DFT results

r²SCAN gives orthorhombic ordered Sn$_{0.5}$Ge$_{0.4}$Si$_{0.1}$ in Imm2 (pressure: 4 GPa) a volume of 27 Å³/atom.
r²SCAN predicts that hexagonal In$_{3}$Pt$_{2}$Ca$_{3}$ in P-62m has a volume of 24 Å³/atom.